Computed values

Task: estimate the r2SCAN result for monoclinic Ca2ZrTiN4 in #10 (remark: has imaginary modes).
Answer: frequency of the most unstable phonon mode -241 cm^-1 and phonon cut-off frequency ν_max 670 cm^-1

Task: estimate the r2SCAN result for monoclinic Ba2Ru3O10 in #12 (remark: has imaginary modes).
Answer: frequency of the most unstable phonon mode -70 cm^-1

Q: What does r2SCAN give for rhombohedral K2SrCr2O8 in #166 (remark: has imaginary modes)?
A: The frequency of the most unstable phonon mode is -58 cm^-1, the phonon cut-off frequency ν_max is 1011 cm^-1 and the maximum longitudinal phonon frequency at the Gamma point is 1011 cm^-1.

Q: What does r2SCAN give for CaLaAgS3 in Cmcm (remark: has imaginary modes)?
A: The frequency of the most unstable phonon mode is -29 cm^-1, the phonon cut-off frequency ν_max is 302 cm^-1 and the maximum longitudinal phonon frequency at the Gamma point is 302 cm^-1.